We ran PBE on cubic Mg3CTe (Pm-3m) and found that its volume of the unit cell (5 atoms) is 91.00 Å³.